{"compound": "YPd4Zn2Al", "space_group": "R-3m", "method": "r2SCAN meta-GGA", "field gradient Vzz (Y) [×10²¹ V/m²]": -1.86, "field gradient's asymmetry (Y)": 0.00, "field gradient Vzz (Zn) [×10²¹ V/m²]": 2.90, "field gradient's asymmetry (Zn)": 0.00, "quadrupole coupling size (Zn) [MHz]": 8.56, "highest NQR line (Zn) [MHz]": 2.57}
{"compound": "K2TlAl3F12", "space_group": "R-3m", "method": "r2SCAN meta-GGA", "field gradient Vzz (K) [×10²¹ V/m²]": -1.85, "field gradient's asymmetry (K)": 0.00, "quadrupole coupling size (K) [MHz]": 2.70, "highest NQR line (K) [MHz]": 1.35, "field gradient Vzz (Tl) [×10²¹ V/m²]": 4.82, "field gradient's asymmetry (Tl)": 0.00}
{"compound": "La5As2O10Cl", "space_group": "C2/m", "method": "r2SCAN meta-GGA", "field gradient Vzz (As) [×10²¹ V/m²]": -25.7, "field gradient's asymmetry (As)": 0.16, "quadrupole coupling size (As) [MHz]": 193, "highest NQR line (As) [MHz]": 96.9, "field gradient Vzz (Cl) [×10²¹ V/m²]": -3.45, "field gradient's asymmetry (Cl)": 0.98}
{"compound": "K2PbCu2Br6", "space_group": "C2/m", "method": "r²SCAN+rVV10", "field gradient Vzz (K) [×10²¹ V/m²]": -0.74, "field gradient's asymmetry (K)": 0.38, "quadrupole coupling size (K) [MHz]": 1.08, "highest NQR line (K) [MHz]": 0.554, "field gradient Vzz (Pb) [×10²¹ V/m²]": -6.81, "field gradient's asymmetry (Pb)": 0.53}
{"compound": "Mg6GaSn5", "space_group": "P2/m", "method": "r2SCAN meta-GGA", "field gradient Vzz (Ga) [×10²¹ V/m²]": -4.60, "field gradient's asymmetry (Ga)": 0.35, "quadrupole coupling size (Ga) [MHz]": 19.0, "highest NQR line (Ga) [MHz]": 9.70}
{"compound": "LaYCo8B2", "space_group": "P6/mmm", "method": "r2SCAN meta-GGA", "field gradient Vzz (La) [×10²¹ V/m²]": 6.67, "field gradient's asymmetry (La)": 0.00, "quadrupole coupling size (La) [MHz]": 33.2, "highest NQR line (La) [MHz]": 7.11, "field gradient Vzz (Y) [×10²¹ V/m²]": 8.99, "field gradient's asymmetry (Y)": 0.00}
{"compound": "HfMnIr2", "space_group": "Pmmm", "method": "r2SCAN meta-GGA", "field gradient Vzz (Mn) [×10²¹ V/m²]": -0.72}
{"compound": "Ba2AgHfSe5", "space_group": "Cmc21", "method": "r²SCAN+rVV10", "field gradient Vzz (Ag) [×10²¹ V/m²]": -6.55, "field gradient's asymmetry (Ag)": 0.50, "field gradient Vzz (Hf) [×10²¹ V/m²]": -12.7, "field gradient's asymmetry (Hf)": 0.45, "quadrupole coupling size (Hf) [MHz]": 1034, "highest NQR line (Hf) [MHz]": 217}
{"compound": "Ba6Pd2O", "space_group": "P21/c", "method": "r2SCAN meta-GGA", "field gradient Vzz (O) [×10²¹ V/m²]": -1.27, "field gradient's asymmetry (O)": 0.56, "quadrupole coupling size (O) [MHz]": 0.788, "highest NQR line (O) [MHz]": 0.224}
{"compound": "AgScSi2O6", "space_group": "C2/c", "method": "r2SCAN meta-GGA", "field gradient Vzz (Ag) [×10²¹ V/m²]": 7.97, "field gradient's asymmetry (Ag)": 0.27, "field gradient Vzz (Sc) [×10²¹ V/m²]": 1.78, "field gradient's asymmetry (Sc)": 0.70, "quadrupole coupling size (Sc) [MHz]": 9.48, "highest NQR line (Sc) [MHz]": 1.93}
{"compound": "Sr2Zr2Sb2OF2", "space_group": "I4/mmm", "method": "r2SCAN meta-GGA", "field gradient Vzz (O) [×10²¹ V/m²]": -0.68, "field gradient's asymmetry (O)": 0.67, "quadrupole coupling size (O) [MHz]": 0.422, "highest NQR line (O) [MHz]": 0.118, "field gradient Vzz (F) [×10²¹ V/m²]": -0.65, "field gradient's asymmetry (F)": 0.13}
{"compound": "TlUO2(HSeO3)(SeO3)", "space_group": "P21/c", "method": "r2SCAN meta-GGA", "field gradient Vzz (Tl) [×10²¹ V/m²]": 6.86, "field gradient's asymmetry (Tl)": 0.57, "field gradient Vzz (U) [×10²¹ V/m²]": 94.3, "field gradient's asymmetry (U)": 0.27, "field gradient Vzz (H) [×10²¹ V/m²]": 2.95, "field gradient's asymmetry (H)": 0.15}
{"compound": "Sc4Mg2Zr", "space_group": "Cmmm", "method": "r2SCAN meta-GGA", "field gradient Vzz (Mg) [×10²¹ V/m²]": 0.60, "field gradient's asymmetry (Mg)": 1, "quadrupole coupling size (Mg) [MHz]": 2.91, "highest NQR line (Mg) [MHz]": 0.770, "field gradient Vzz (Zr) [×10²¹ V/m²]": 1.96, "field gradient's asymmetry (Zr)": 0.82}
{"compound": "LiRuCl2F4", "space_group": "P-421m", "method": "r²SCAN+rVV10", "field gradient Vzz (Li) [×10²¹ V/m²]": -0.056, "field gradient's asymmetry (Li)": 0.62, "quadrupole coupling size (Li) [MHz]": 0.054, "highest NQR line (Li) [MHz]": 0.029, "field gradient Vzz (Ru) [×10²¹ V/m²]": 0.51, "field gradient's asymmetry (Ru)": 0.80}
{"compound": "Cs2MnBr4Cl2", "space_group": "I4/mmm", "method": "r²SCAN+U+rVV10", "field gradient Vzz (Cs) [×10²¹ V/m²]": -1.12, "field gradient's asymmetry (Cs)": 0.01, "quadrupole coupling size (Cs) [MHz]": 0.093, "highest NQR line (Cs) [MHz]": 0.020, "field gradient Vzz (Mn) [×10²¹ V/m²]": -0.89, "field gradient's asymmetry (Mn)": 0.00}
{"compound": "Y2Ni2Si", "space_group": "C2/c", "method": "r2SCAN meta-GGA", "field gradient Vzz (Y) [×10²¹ V/m²]": 6.65, "field gradient's asymmetry (Y)": 0.54, "field gradient Vzz (Ni) [×10²¹ V/m²]": 4.97, "field gradient's asymmetry (Ni)": 0.12, "quadrupole coupling size (Ni) [MHz]": 19.5, "highest NQR line (Ni) [MHz]": 9.76}
{"compound": "CaB2Se6", "space_group": "Cmce", "method": "r²SCAN+rVV10", "field gradient Vzz (Ca) [×10²¹ V/m²]": 2.46, "field gradient's asymmetry (Ca)": 0.44, "quadrupole coupling size (Ca) [MHz]": 2.42, "highest NQR line (Ca) [MHz]": 0.509, "field gradient Vzz (B) [×10²¹ V/m²]": -0.31, "field gradient's asymmetry (B)": 0.93}
{"compound": "Ni2WSe4", "space_group": "I-42m", "method": "r²SCAN+rVV10", "field gradient Vzz (Ni) [×10²¹ V/m²]": -5.10, "field gradient's asymmetry (Ni)": 0.14, "quadrupole coupling size (Ni) [MHz]": 20.0, "highest NQR line (Ni) [MHz]": 10.0, "field gradient Vzz (W) [×10²¹ V/m²]": 17.5, "field gradient's asymmetry (W)": 0.00}
{"compound": "EuZrSe3", "space_group": "Pnma", "method": "r2SCAN meta-GGA", "field gradient Vzz (Eu) [×10²¹ V/m²]": -3.46, "field gradient's asymmetry (Eu)": 0.30, "quadrupole coupling size (Eu) [MHz]": 75.5, "highest NQR line (Eu) [MHz]": 22.3, "field gradient Vzz (Zr) [×10²¹ V/m²]": -3.71, "field gradient's asymmetry (Zr)": 0.39}
{"compound": "Li2CdGeBr6", "space_group": "R3", "method": "r²SCAN+rVV10", "field gradient Vzz (Cd) [×10²¹ V/m²]": 0.94, "field gradient's asymmetry (Cd)": 0.00, "field gradient Vzz (Ge) [×10²¹ V/m²]": 0.41, "field gradient's asymmetry (Ge)": 0.00, "quadrupole coupling size (Ge) [MHz]": 1.93, "highest NQR line (Ge) [MHz]": 0.321}
{"compound": "YBiO3", "space_group": "R-3", "method": "r2SCAN meta-GGA", "field gradient Vzz (O) [×10²¹ V/m²]": 4.18, "field gradient's asymmetry (O)": 0.70, "quadrupole coupling size (O) [MHz]": 2.59, "highest NQR line (O) [MHz]": 0.719}
{"compound": "BaRh2Cu", "space_group": "R3m", "method": "r2SCAN meta-GGA", "field gradient Vzz (Ba) [×10²¹ V/m²]": -15.9, "field gradient's asymmetry (Ba)": 0.00, "quadrupole coupling size (Ba) [MHz]": 90.5, "highest NQR line (Ba) [MHz]": 45.2, "field gradient Vzz (Cu) [×10²¹ V/m²]": 5.07, "field gradient's asymmetry (Cu)": 0.00}
{"compound": "SrLaMg2Co", "space_group": "P4/mmm", "method": "r2SCAN meta-GGA", "field gradient Vzz (Co) [×10²¹ V/m²]": 5.47, "field gradient's asymmetry (Co)": 0.00, "quadrupole coupling size (Co) [MHz]": 55.5, "highest NQR line (Co) [MHz]": 11.9}
{"compound": "C7H4Cl4FGaO", "space_group": "P21/m", "method": "r²SCAN+rVV10", "field gradient Vzz (Ga) [×10²¹ V/m²]": 8.44, "field gradient's asymmetry (Ga)": 0.10, "quadrupole coupling size (Ga) [MHz]": 34.9, "highest NQR line (Ga) [MHz]": 17.5, "field gradient Vzz (O) [×10²¹ V/m²]": -11.5, "field gradient's asymmetry (O)": 0.80}
{"compound": "Mg2NiWO6", "space_group": "P21/c", "method": "r²SCAN+U", "field gradient Vzz (Mg) [×10²¹ V/m²]": -1.73, "field gradient's asymmetry (Mg)": 0.46, "quadrupole coupling size (Mg) [MHz]": 8.32, "highest NQR line (Mg) [MHz]": 2.40, "field gradient Vzz (Ni) [×10²¹ V/m²]": -4.21, "field gradient's asymmetry (Ni)": 0.67}
{"compound": "Ba3AlHO4", "space_group": "Pnma", "method": "r2SCAN meta-GGA", "field gradient Vzz (Al) [×10²¹ V/m²]": -1.19, "field gradient's asymmetry (Al)": 0.17, "quadrupole coupling size (Al) [MHz]": 4.22, "highest NQR line (Al) [MHz]": 1.26, "field gradient Vzz (H) [×10²¹ V/m²]": -0.037, "field gradient's asymmetry (H)": 0.19}
{"compound": "C18H34MgN4O14", "space_group": "P-1", "method": "r²SCAN+rVV10", "field gradient Vzz (Mg) [×10²¹ V/m²]": -0.84, "field gradient's asymmetry (Mg)": 0.83, "quadrupole coupling size (Mg) [MHz]": 4.02, "highest NQR line (Mg) [MHz]": 1.09}
{"compound": "YbNi2Si2", "space_group": "I4/mmm", "method": "r2SCAN meta-GGA", "field gradient Vzz (Ni) [×10²¹ V/m²]": -0.47, "field gradient's asymmetry (Ni)": 0.00, "quadrupole coupling size (Ni) [MHz]": 1.84, "highest NQR line (Ni) [MHz]": 0.919, "field gradient Vzz (Si) [×10²¹ V/m²]": 2.09, "field gradient's asymmetry (Si)": 0.00}
{"compound": "Fr2LiYbCl6", "space_group": "Fm-3m", "method": "r²SCAN+rVV10", "field gradient Vzz (Fr) [×10²¹ V/m²]": -0.20, "field gradient's asymmetry (Fr)": 0.00, "field gradient Vzz (Li) [×10²¹ V/m²]": 0.00, "field gradient Vzz (Cl) [×10²¹ V/m²]": 5.46, "field gradient's asymmetry (Cl)": 0.13, "quadrupole coupling size (Cl) [MHz]": 10.8}
{"compound": "U2PH2Se", "space_group": "P-3m1", "method": "r2SCAN meta-GGA", "field gradient Vzz (Se) [×10²¹ V/m²]": 3.13, "field gradient's asymmetry (Se)": 0.00}
{"compound": "Rh2MnIn", "space_group": "P4/mmm", "method": "r2SCAN meta-GGA", "field gradient Vzz (In) [×10²¹ V/m²]": 3.38, "field gradient's asymmetry (In)": 0.00, "quadrupole coupling size (In) [MHz]": 63.1, "highest NQR line (In) [MHz]": 10.5}
{"compound": "Ti4NbS8", "space_group": "R-3m", "method": "r2SCAN meta-GGA", "field gradient Vzz (Nb) [×10²¹ V/m²]": 4.25, "field gradient's asymmetry (Nb)": 0.00, "quadrupole coupling size (Nb) [MHz]": 32.9, "highest NQR line (Nb) [MHz]": 5.48}